DFT results

| Formula | Symmetry | Method | Unit cell volume [Å³] | Number of formula units Z | Volume per atom [Å³] |
|---|---|---|---|---|---|
| BGaPSb | P3m1, trigonal | DFT (PBEsol) | 75.99 | 1 | 19.00 |